DFT results

We ran DFT (r2SCAN) on Ca2ScAlSe5 (Cmc21) and found that its electronic contribution to the dielectric constant is 6.29, its lattice contribution to the static dielectric constant is 10.9, its index of refraction is 2.51, its birefringence Δn is 0.067, its electronic zero-frequency reflectivity R(0) is 0.185 and its electronic dipole polarizability is 33.2 Å³ per formula unit.
When BiSb₃Te₆ (R3m) is calculated with r2SCAN and r2SCAN+rVV10, the electronic contribution to the dielectric constant is 33.3, the lattice contribution to the static dielectric constant is 97.5, the index of refraction is 5.77, the birefringence Δn is 1.425, the electronic zero-frequency reflectivity R(0) is 0.496 and the electronic dipole polarizability is 73.0 Å³ per formula unit.
When Li₉NS₃ (Pm3̄m) is calculated with hybrid DFT (HSE06), the electronic contribution to the dielectric constant is 4.09, the index of refraction is 2.02, the birefringence Δn is 0.000, the electronic zero-frequency reflectivity R(0) is 0.114 and the electronic dipole polarizability is 20.0 Å³ per formula unit.
We ran hybrid DFT (HSE06) on Mg(IO3)2 (P21) and found that its electronic contribution to the dielectric constant is 3.29, its index of refraction is 1.81, its birefringence Δn is 0.113, its electronic zero-frequency reflectivity R(0) is 0.084 and its electronic dipole polarizability is 13.9 Å³ per formula unit.
We ran hybrid DFT (HSE06) on alpha-NdB₃O₆ and found that its electronic contribution to the dielectric constant is 3.04, its index of refraction is 1.74, its birefringence Δn is 0.094, its electronic zero-frequency reflectivity R(0) is 0.074 and its electronic dipole polarizability is 9.82 Å³ per formula unit. Experiment gives it a refractive index of 1.78 (at 589 nm, middle principal value).
When CuBS₂ (I4̄2d) is calculated with hybrid DFT (HSE06), the electronic contribution to the dielectric constant is 6.88, the index of refraction is 2.62, the birefringence Δn is 0.039, the electronic zero-frequency reflectivity R(0) is 0.201 and the electronic dipole polarizability is 8.89 Å³ per formula unit.
We ran hybrid DFT (HSE06) on Ca₆SeS₅ (C2/m) and found that its electronic contribution to the dielectric constant is 4.54, its index of refraction is 2.13, its birefringence Δn is 0.001, its electronic zero-frequency reflectivity R(0) is 0.130 and its electronic dipole polarizability is 36.6 Å³ per formula unit.
When PtPbF₆ (R3̄m) is calculated with hybrid DFT (HSE06), the electronic contribution to the dielectric constant is 3.13, the index of refraction is 1.77, the birefringence Δn is 0.108, the electronic zero-frequency reflectivity R(0) is 0.077 and the electronic dipole polarizability is 10.8 Å³ per formula unit.
We ran r2SCAN+U and HSE06 on K₂FeCl₅·H₂O (Pnma) and found that its electronic contribution to the dielectric constant is 2.82, its lattice contribution to the static dielectric constant is 4.27, its index of refraction is 1.68, its birefringence Δn is 0.070, its electronic zero-frequency reflectivity R(0) is 0.064 and its electronic dipole polarizability is 21.2 Å³ per formula unit. In the lab, K2FeCl5·H2O (Pnma) shows a refractive index of 1.75 (erythrosiderite, at 589 nm).
When CaGeP₂O₈ (C2/c) is calculated with hybrid DFT (HSE06), the electronic contribution to the dielectric constant is 2.77, the index of refraction is 1.67, the birefringence Δn is 0.021, the electronic zero-frequency reflectivity R(0) is 0.062 and the electronic dipole polarizability is 12.3 Å³ per formula unit.
We ran hybrid DFT (HSE06) on P₂S₇ (P1̄) and found that its electronic contribution to the dielectric constant is 4.77, its index of refraction is 2.19, its birefringence Δn is 0.322, its electronic zero-frequency reflectivity R(0) is 0.138 and its electronic dipole polarizability is 28.5 Å³ per formula unit.
When BaTeSe₃ (Pnma) is calculated with hybrid DFT (HSE06), the electronic contribution to the dielectric constant is 7.48, the index of refraction is 2.73, the birefringence Δn is 0.133, the electronic zero-frequency reflectivity R(0) is 0.216 and the electronic dipole polarizability is 25.5 Å³ per formula unit.
We ran hybrid DFT (HSE06) on Tl₂B₂Se₇ (C2/c) and found that its electronic contribution to the dielectric constant is 6.81, its index of refraction is 2.61, its birefringence Δn is 0.439, its electronic zero-frequency reflectivity R(0) is 0.199 and its electronic dipole polarizability is 44.2 Å³ per formula unit.
We ran hybrid DFT (HSE06) on Ca3LaAs3 (P213) and found that its electronic contribution to the dielectric constant is 9.74, its index of refraction is 3.12, its birefringence Δn is 0.000, its electronic zero-frequency reflectivity R(0) is 0.265 and its electronic dipole polarizability is 32.4 Å³ per formula unit.
When Ca3SiO4Br2 (P-1) is calculated with DFT (r2SCAN), the electronic contribution to the dielectric constant is 3.14, the lattice contribution to the static dielectric constant is 9.24, the index of refraction is 1.77, the birefringence Δn is 0.026, the electronic zero-frequency reflectivity R(0) is 0.077 and the electronic dipole polarizability is 17.8 Å³ per formula unit.
When Cr₂ZnBaO₈ (R3̄) is calculated with hybrid DFT (HSE06), the electronic contribution to the dielectric constant is 3.71, the index of refraction is 1.93, the birefringence Δn is 0.066, the electronic zero-frequency reflectivity R(0) is 0.100 and the electronic dipole polarizability is 18.1 Å³ per formula unit.
We ran hybrid DFT (HSE06) on Ca₄NF₅ (Immm) and found that its electronic contribution to the dielectric constant is 2.65, its index of refraction is 1.63, its birefringence Δn is 0.093, its electronic zero-frequency reflectivity R(0) is 0.057 and its electronic dipole polarizability is 12.6 Å³ per formula unit.
When LaSiP3 (P21/c) is calculated with DFT (r2SCAN), the electronic contribution to the dielectric constant is 11.2, the lattice contribution to the static dielectric constant is 6.60, the index of refraction is 3.35, the birefringence Δn is 0.095, the electronic zero-frequency reflectivity R(0) is 0.292 and the electronic dipole polarizability is 20.4 Å³ per formula unit.
We ran hybrid DFT (HSE06) on ZnMnSe₂O₈ (I4̄m2) and found that its electronic contribution to the dielectric constant is 3.34, its index of refraction is 1.83, its birefringence Δn is 0.114, its electronic zero-frequency reflectivity R(0) is 0.086 and its electronic dipole polarizability is 14.9 Å³ per formula unit.
We ran hybrid DFT (HSE06) on AlInO₃ (Pnma) and found that its electronic contribution to the dielectric constant is 3.85, its index of refraction is 1.96, its birefringence Δn is 0.028, its electronic zero-frequency reflectivity R(0) is 0.106 and its electronic dipole polarizability is 5.69 Å³ per formula unit.
We ran r2SCAN+rVV10 and HSE06 on TlGdS2 (R-3m) and found that its electronic contribution to the dielectric constant is 6.44, its lattice contribution to the static dielectric constant is 15.1, its index of refraction is 2.54, its birefringence Δn is 0.093, its electronic zero-frequency reflectivity R(0) is 0.189 and its electronic dipole polarizability is 16.2 Å³ per formula unit.
When MoSb₄O₁₂ (I4/mmm) is calculated with hybrid DFT (HSE06), the electronic contribution to the dielectric constant is 4.20, the index of refraction is 2.05, the birefringence Δn is 0.131, the electronic zero-frequency reflectivity R(0) is 0.118 and the electronic dipole polarizability is 26.3 Å³ per formula unit.
We ran r2SCAN+U and HSE06 on Ba2MnF6 (P-3m1) (remark: has imaginary modes) and found that its electronic contribution to the dielectric constant is 2.48, its index of refraction is 1.57, its birefringence Δn is 0.004, its electronic zero-frequency reflectivity R(0) is 0.050, its electronic dipole polarizability is 10.7 Å³ per formula unit and its highest LO frequency of the IR-active modes is 443 cm-1.
When HgCr2O4 (Fd-3m) is calculated with hybrid DFT (HSE06), the electronic contribution to the dielectric constant is 5.10, the index of refraction is 2.26, the birefringence Δn is 0.000, the electronic zero-frequency reflectivity R(0) is 0.149 and the electronic dipole polarizability is 11.3 Å³ per formula unit.
When SnBaS₂ (P2₁/c) is calculated with hybrid DFT (HSE06), the electronic contribution to the dielectric constant is 6.28, the index of refraction is 2.51, the birefringence Δn is 0.112, the electronic zero-frequency reflectivity R(0) is 0.184 and the electronic dipole polarizability is 17.5 Å³ per formula unit.
We ran DFT (r2SCAN) on ScCuBaSe₃ (Cmcm) and found that its electronic contribution to the dielectric constant is 7.72, its lattice contribution to the static dielectric constant is 11.0, its index of refraction is 2.78, its birefringence Δn is 0.308, its electronic zero-frequency reflectivity R(0) is 0.222 and its electronic dipole polarizability is 23.9 Å³ per formula unit.
When VCaO₃ (P2₁/c) is calculated with HSE06, on the structure from r2SCAN+U, the electronic contribution to the dielectric constant is 6.01.
We ran r2SCAN and r2SCAN+rVV10 on Bi₂TeSe₂ (Immm) (remark: has imaginary modes) and found that its electronic contribution to the dielectric constant is 23.2, its index of refraction is 4.82, its birefringence Δn is 1.064, its electronic zero-frequency reflectivity R(0) is 0.431, its electronic dipole polarizability is 35.1 Å³ per formula unit and its highest LO frequency of the IR-active modes is 156 cm-1.
We ran r2SCAN+rVV10 and HSE06 on GdSI (Pmmn) and found that its electronic contribution to the dielectric constant is 4.42, its lattice contribution to the static dielectric constant is 4.65, its index of refraction is 2.10, its birefringence Δn is 0.203, its electronic zero-frequency reflectivity R(0) is 0.126 and its electronic dipole polarizability is 13.3 Å³ per formula unit.
When RuSeS (P2₁3) is calculated with hybrid DFT (HSE06), the electronic contribution to the dielectric constant is 12.6, the index of refraction is 3.56, the birefringence Δn is 0.000, the electronic zero-frequency reflectivity R(0) is 0.315 and the electronic dipole polarizability is 9.28 Å³ per formula unit.
When VNbO₄ (Cmm2) is calculated with hybrid DFT (HSE06), the electronic contribution to the dielectric constant is 5.55, the index of refraction is 2.36, the birefringence Δn is 0.373, the electronic zero-frequency reflectivity R(0) is 0.163 and the electronic dipole polarizability is 9.62 Å³ per formula unit.
When cubic AlN (F4̄3m) is calculated with hybrid DFT (HSE06), the electronic contribution to the dielectric constant is 4.20, the index of refraction is 2.05, the birefringence Δn is 0.000, the electronic zero-frequency reflectivity R(0) is 0.118 and the electronic dipole polarizability is 2.57 Å³ per formula unit. Measurements on it find an electronic permittivity of 4.2 (zinc blende). Measurements on AlN (P63mc) find a refractive index of 2.15 (infrared).